Crystal, Space group, System, Functional, Lowest optical phonon at the zone centre (negative if imaginary) [cm⁻¹]
ordered In0.2Al0.8As0.8Sb0.2, No. 160, lattice fixed to that of InAl4P4Sb, PET-OMat-S (machine-learned potential), 23.70